Simulation summary

MgCr2S4 (Fd-3m) | r2SCANh | largest atomic moment: 2.85 μB | magnetisation: 0.53 T | lead of parallel spins over the best other order: 11 meV per magnetic atom
Co5 Ir1 (P-62m, No. 189), under +3.6% shear between [1-100] and [0001] | HSE06 (remark: doubtful: the cell isn't fully relaxed) | calculated band gap: 0.0 eV
MgGa2SiN4 (I-42m), at 600 K | r2SCAN | cubic forces at classical thermal displacements percent of harmonic: 19 | four phonon percent of heat carrying phonons scattering: 5 | tunnelling percent of conductivity: 1
Cr1 Fe3 (Cmmm, No. 65) | r2SCAN | colour CIELAB (L*): 80 | colour CIELAB (a*): 2 | colour CIELAB (b*): 1 | colour CIELAB (C*): 2